Computed values

Mo4VNb3 (Pmmm, no. 47); r²SCAN; energy width ΔE of the hyperbolic window 0.00 eV; interband ε2 averaged over 800–2500 nm 38